DFT results

| crystal | space group | functional | result |
|---|---|---|---|
| LaHf4Zn8 | P6/mmm, no. 191 | r²SCAN | conventional cell volume (Z = 1) 232.6 Å³; volume per atom 17.89 Å³ |
| lithium manganese(III) oxide | Pmmn, no. 59 | HSE06 | cell volume V (Z = 2) 73.28 Å³ |
| spinel Ge2SiN4 | - | PET-OMat-S (machine-learned potential) | cell volume (56 atoms) 538.0 Å³; volume per atom 9.607 Å³ |
| potassium hexafluoronickelate(III) | P21/c, no. 14 | r²SCAN+U | conventional cell volume 316.2 Å³; number of formula units Z 2 |
| LiMoIr8 | P4/m, no. 83 | r²SCAN | cell volume V 141.0 Å³; number of formula units Z 1 |
| Al3PAs2 | P3m1, no. 156 | GFN1-xTB (tight binding) | conventional cell volume (6 atoms) 129.1 Å³ |
| Mg3Zn2S5 | I-4m2 | LDA | volume of the unit cell 417.2 Å³; number of formula units Z 2 |
| MgCoAs2O7 | P21/c | r²SCAN+U | conventional cell volume 534.6 Å³; number of formula units Z 4 |
| MoTi2Al | Fm-3m | r²SCAN | cell volume 254.1 Å³; number of formula units Z 4 |
| TiVO4 | Pc | SevenNet-l3i5 (machine-learned potential) | unit cell volume 126.5 Å³; number of atoms in the cell 12; volume per atom 10.54 Å³ |
| I-copper tungsten sulfide | I-42m, no. 121 | r²SCAN+D3(BJ) | unit-cell volume (Z = 2) 292.7 Å³; volume per atom 20.90 Å³ |
| (SOCl2)2(Cl2) | P-1, no. 2 | r²SCAN+D4 | volume of the conventional unit cell 251.9 Å³; number of atoms in the cell 10; volume per atom 25.19 Å³ |
| K2B4O7 | P-1 | revPBE | cell volume (Z = 4) 677.0 Å³ |
| Sc4MgB6 | Cmmm, no. 65 | r²SCAN | unit cell volume (Z = 2) 270.6 Å³; volume per atom 12.30 Å³ |
| AgCO3 | R-3c, no. 167 | MACE-MPA-0 (machine-learned potential) | unit-cell volume (hexagonal axes) 359.1 Å³; number of atoms in the cell 30; volume per atom 11.97 Å³ |
| spinel CdSc2Se4 | - | r²SCAN | unit-cell volume 1434 Å³; number of atoms in the cell 56 |
| Ca2ZnTe3 | P-3m1 | r²SCAN+D4 | conventional cell volume 174.3 Å³; number of formula units Z 1 |
| rhombohedral tungsten disulphide | - | vdW-DF2 | unit cell volume (hexagonal axes) 180.5 Å³; number of formula units Z 3 |
| Co3Cu4Ti | P3m1, no. 156 | SevenNet-0 (machine-learned potential) | cell volume (Z = 1) 95.44 Å³; volume per atom 11.93 Å³ |
| theta-Al2Cu | I4/mcm | r²SCAN | conventional cell volume (Z = 4) 172.5 Å³; volume per atom 14.38 Å³ |
| alpha-copper indium diselenide | - | PBEsol | unit cell volume (16 atoms) 386.1 Å³ |
| Ag2HgSnTe2Se2 | C2, no. 5 | r²SCAN+rVV10 | unit cell volume (16 atoms) 482.6 Å³ |
| SrLaAg2As2 | P-3m1, no. 164 | r²SCAN+SOC | cell volume (6 atoms) 146.9 Å³; volume per atom 24.49 Å³ |
| TeSO | Pbca | r²SCAN+rVV10 | cell volume V 489.1 Å³; number of atoms in the cell 24; volume per atom 20.38 Å³ |
| NaCl-type rubidium iodide | - | RPBE | volume of the conventional unit cell 465.8 Å³; number of atoms in the cell 8 |
| CaLaV2O6 | R32 | r²SCAN | cell volume (hexagonal axes) 340.2 Å³; number of formula units Z 3 |
| Al6VCrMn8 | I4/mmm, no. 139 | PET-OMat-S (machine-learned potential) | volume of the conventional unit cell (Z = 2) 397.4 Å³ |
| indium sesquioxide | C2/m, no. 12 | r²SCAN | cell volume (20 atoms) 265.4 Å³ |
| MgScPtAu | F-43m, no. 216 | PBEsol | unit cell volume (16 atoms) 274.7 Å³ |
| Au2Cu3AgIn8 | P1, no. 1 | r²SCAN | conventional cell volume (Z = 1) 289.3 Å³ |
| CaZn2Ge2 | P4/nmm, no. 129 | PET-OMAD-S (machine-learned potential) | unit cell volume (10 atoms) 187.2 Å³; volume per atom 18.72 Å³ |
| CaSnF6 | Fm-3m, no. 225 | PBEsol | volume of the conventional unit cell (32 atoms) 596.9 Å³ |